First-principles data

PBEsol+DMFT gives hexagonal TiZnAl (P6₃/mmc) an electronic heat capacity coefficient of 4.485 mJ/(mol K²).
PBEsol+DMFT gives tetragonal RuAgCo₂Al₄ (I4/mmm) an electronic heat capacity coefficient of 9.304 mJ/(mol K²).
PBEsol+DMFT gives monoclinic MoBrCl₃ (C2/m) an electronic heat capacity coefficient of 14.975 mJ/(mol K²).
In the lab, Pt0.5Ni0.5 (alloy, disordered fcc, Fm-3m) shows a Sommerfeld coefficient of 12.81 mJ/(mol K²) (polycrystal, disordered, low-temperature specific heat). PBEsol+DMFT gives CuAu-type PtNi an electronic heat capacity coefficient of 13.666 mJ/(mol K²).
PBEsol+DMFT gives tetragonal NiZrGeAs (P4/nmm) an electronic heat capacity coefficient of 8.568 mJ/(mol K²).
Measurements on Ti2AlN (P63/mmc) find a Sommerfeld coefficient of 5.92 mJ/(mol K²) (MAX phase, low-temperature heat capacity). PBEsol+DMFT predicts that MAX-phase Ti₂AlN has an electronic heat capacity coefficient of 5.616 mJ/(mol K²).
PBEsol+DMFT gives tetragonal CaTaNbCo₃ (I4/mmm) an electronic heat capacity coefficient of 29.190 mJ/(mol K²).
PBEsol+DMFT predicts that orthorhombic Co₃Fe (Pmmn) has an electronic heat capacity coefficient of 48.64 mJ/(mol K²).
PBEsol+DMFT predicts that cubic La₃RuSn (Pm3̄m) has an electronic heat capacity coefficient of 7.180 mJ/(mol K²).
PBEsol+DMFT gives tetragonal Mn₂Fe₃Pd₂ (I4mm) (on the lattice of Mn2Fe3Ni2) an electronic heat capacity coefficient of 49.728 mJ/(mol K²).
PBEsol+DMFT gives cubic TiCo₂In (Fm3̄m) an electronic heat capacity coefficient of 28.808 mJ/(mol K²).
PBEsol+DMFT predicts that rhombohedral V₆Nb (R3̄) has an electronic heat capacity coefficient of 33.509 mJ/(mol K²).
PBEsol+DMFT predicts that tetragonal Ti₃Pt₂Au (P4/mmm) (on the lattice of Sc3Pt2Au) has an electronic heat capacity coefficient of 35.082 mJ/(mol K²).
PBEsol+DMFT predicts that hexagonal Co₄PdNi (P6̄m2) has an electronic heat capacity coefficient of 101.10 mJ/(mol K²).
PBEsol+DMFT predicts that cubic nickel monoselenide (NiSe) (Fm3̄m) has an electronic heat capacity coefficient of 4.728 mJ/(mol K²).
Experiment gives Ti (P63/mmc) a Sommerfeld coefficient of 3.34 mJ/(mol K²) (low-temperature calorimetry). PBEsol+DMFT gives alpha-Ti (P63/mmc) an electronic heat capacity coefficient of 2.717 mJ/(mol K²).